## 2H-barium nickelate, substitutional yttrium on the barium site
r²SCAN with HSE06 band edges results
zero-phonon transition energy for hole capture by the q = 0 defect: 2.27 eV
Franck-Condon shift dFC for capture of a hole by a center of charge 0: 0.91 eV
mean phonon energy ħω for hole capture at q = 0: 48 meV
lower bound on the HR factor for hole capture at charge 0: 18.9
crossing-point barrier for nonradiative multiphonon hole capture by the center in charge state 0: 0.50 eV
photoluminescence peak energy for radiative recombination of a valence-band hole with the defect in charge state 0: 1.36 eV

## ordered In₀.₄Ga₀.₆As in No. 44
hybrid DFT (HSE06) results
V/N: 25 Å³/atom

## OsSrCl₆ in No. 166
r²SCAN+rVV10 results
formation energy from the elements: -1.4 eV atom⁻¹

## SrZrO3/Sr0.5Pb0.5HfO3 on Sr0.5Pb0.5HfO3(001)
a dielectric-dependent hybrid + SOC results
remark: this method failed a lab check: barrier for electrons
ΔEc (Sr₀.₅Pb₀.₅HfO₃ relative to SrZrO₃): -0.422 eV